Computed values

LDA gives cubic NiFe [Pm-3m] a unit cell volume (2 atoms) of 21.26 Å³.
PET-OMAD-S (machine-learned potential) gives orthorhombic YNb₂V₄Sn₆ [C222] a cell volume V (26 atoms) of 493.2 Å³.
r2SCAN predicts that trigonal KYMg₄Se₆ [P-3m1] has a cell volume V (Z = 1) of 327.2 Å³.
PBEsol predicts that tetragonal CaZn₄S₅ [I-4m2] has a volume of the unit cell of 421.1 Å³ and a number of atoms in the cell of 20.
r2SCAN predicts that GdPdZn [P-62m] has a volume of the conventional unit cell of 178.7 Å³ and a number of formula units Z of 3.
r2SCAN+rVV10 predicts that orthorhombic CuTe₂Cl [P2₁2₁2] has a unit-cell volume (Z = 4) of 455.2 Å³.
MACE-MPA-0 (machine-learned potential) predicts that Cd2ZnSSe2 [P3m1] has a cell volume of 160.0 Å³, a number of atoms in the cell of 6 and a volume per atom of 26.67 Å³.
r2SCAN gives tetragonal InAlP₂ [P-4m2] a unit cell volume of 91.84 Å³ and a number of formula units Z of 1.